DFT results

## Ag(AsF6)2 (P-1)
r2SCAN+rVV10 shifted to the HSE06 gap results
onset of direct absorption at 1 per μm: 3.76 eV
computed onset above band gap: 0.77 eV
onset of direct absorption at 10 per μm: 3.93 eV
direct absorption at 589 nm: 0.00 per μm
efficiency of an ideal solar cell 0.5 μm thick by direct absorption: 1.2 %

## C$_{22}$H$_{16}$CuN$_{10}$O$_6$ (P$\bar{1}$, #2)
r2SCAN+rVV10 shifted to the HSE06 gap results
onset of direct absorption at 1 per μm: 4.05 eV
computed onset above band gap: 0.98 eV
onset of direct absorption at 10 per μm: 4.19 eV
direct absorption at 589 nm: 0.00 per μm
efficiency of an ideal solar cell 0.5 μm thick by direct absorption: 0.3 %

## CaPdNpO6 (P-31c)
r2SCAN shifted to the HSE06 gap results
onset of direct absorption at 1 per μm: 3.37 eV
computed onset above band gap: 0.31 eV
onset of direct absorption at 10 per μm: 3.67 eV
direct absorption at 589 nm: 0.00 per μm
efficiency of an ideal solar cell 0.5 μm thick by direct absorption: 2.2 %

## K2Hf(AsO4)2 (P-3)
r2SCAN shifted to the HSE06 gap results
onset of direct absorption at 1 per μm: 6.70 eV
computed onset above band gap: 0.58 eV
onset of direct absorption at 10 per μm: 6.89 eV
direct absorption at 589 nm: 0.00 per μm
efficiency of an ideal solar cell 0.5 μm thick by direct absorption: 0.0 %

## alpha-CoV$_2$O$_6$
r2SCAN+U shifted to the HSE06 gap results
onset of direct absorption at 1 per μm: 3.25 eV
computed onset above band gap: 0.03 eV
onset of direct absorption at 10 per μm: 3.44 eV
direct absorption at 589 nm: 0.00 per μm
efficiency of an ideal solar cell 0.5 μm thick by direct absorption: 2.5 %

## C13H11NOS (P21)
r2SCAN+rVV10 shifted to the HSE06 gap results
onset of direct absorption at 1 per μm: 4.48 eV
computed onset above band gap: 0.05 eV
onset of direct absorption at 10 per μm: 4.71 eV
direct absorption at 589 nm: 0.00 per μm
efficiency of an ideal solar cell 0.5 μm thick by direct absorption: 0.0 %

## C$_7$H$_6$BFO$_3$ (P$\bar{1}$, #2)
r2SCAN+rVV10 shifted to the HSE06 gap results
onset of direct absorption at 1 per μm: 3.90 eV
computed onset above band gap: 0.05 eV
onset of direct absorption at 10 per μm: 4.11 eV
direct absorption at 589 nm: 0.00 per μm
efficiency of an ideal solar cell 0.5 μm thick by direct absorption: 0.1 %

## Sr$_2$Ti$_3$O$_8$ (C2/m, #12)
r2SCAN shifted to the HSE06 gap results
onset of direct absorption at 1 per μm: 4.71 eV
computed onset above band gap: 0.22 eV
onset of direct absorption at 10 per μm: 4.84 eV
direct absorption at 589 nm: 0.00 per μm
efficiency of an ideal solar cell 0.5 μm thick by direct absorption: 0.0 %

## CaNpCl$_6$ (C2/m, #12)
r2SCAN+rVV10 shifted to the HSE06 gap results
onset of direct absorption at 1 per μm: 4.53 eV
computed onset above band gap: 0.96 eV
onset of direct absorption at 10 per μm: 4.63 eV
direct absorption at 589 nm: 0.00 per μm
efficiency of an ideal solar cell 0.5 μm thick by direct absorption: 0.3 %

## KSn$_2$Cl$_5$ (I4/mcm, #140)
r2SCAN+rVV10 shifted to the HSE06 gap results
onset of direct absorption at 1 per μm: 3.84 eV
computed onset above band gap: 0.10 eV
onset of direct absorption at 10 per μm: 3.94 eV
direct absorption at 589 nm: 0.00 per μm
efficiency of an ideal solar cell 0.5 μm thick by direct absorption: 0.2 %

## orthorhombic ZnGeN$_2$
r2SCAN shifted to the HSE06 gap results
onset of direct absorption at 1 per μm: 3.31 eV
computed onset above band gap: 0.06 eV
onset of direct absorption at 10 per μm: 4.34 eV
direct absorption at 589 nm: 0.00 per μm
efficiency of an ideal solar cell 0.5 μm thick by direct absorption: 2.2 %

## Eu2Be2SiO7 (P-421m)
r2SCAN shifted to the HSE06 gap results
onset of direct absorption at 1 per μm: 3.43 eV
computed onset above band gap: 0.11 eV
onset of direct absorption at 10 per μm: 3.57 eV
direct absorption at 589 nm: 0.00 per μm
efficiency of an ideal solar cell 0.5 μm thick by direct absorption: 1.5 %

## C$_{27}$H$_{18}$Br$_2$ (C2, #5)
r2SCAN+rVV10 shifted to the HSE06 gap results
onset of direct absorption at 1 per μm: 4.05 eV
computed onset above band gap: 0.00 eV
onset of direct absorption at 10 per μm: 4.10 eV
direct absorption at 589 nm: 0.00 per μm
efficiency of an ideal solar cell 0.5 μm thick by direct absorption: 0.0 %

## FeInNpO6 (P42nm)
r2SCAN+U shifted to the HSE06 gap results
onset of direct absorption at 1 per μm: 3.17 eV
computed onset above band gap: 0.29 eV
onset of direct absorption at 10 per μm: 3.57 eV
direct absorption at 589 nm: 0.00 per μm
efficiency of an ideal solar cell 0.5 μm thick by direct absorption: 3.1 %

## TlMnPaO$_6$ (P312, #149)
r2SCAN shifted to the HSE06 gap results
onset of direct absorption at 1 per μm: 3.53 eV
computed onset above band gap: 0.20 eV
onset of direct absorption at 10 per μm: 3.69 eV
direct absorption at 589 nm: 0.00 per μm
efficiency of an ideal solar cell 0.5 μm thick by direct absorption: 1.2 %

## K2CdP2O6 (C2/m)
r2SCAN shifted to the HSE06 gap results
onset of direct absorption at 1 per μm: 5.56 eV
computed onset above band gap: 0.36 eV
onset of direct absorption at 10 per μm: 6.02 eV
direct absorption at 589 nm: 0.00 per μm
efficiency of an ideal solar cell 0.5 μm thick by direct absorption: 0.0 %